* TlCo2CrCl8 [R-3]: r²SCAN+U+rVV10 magnetisation 0.12 T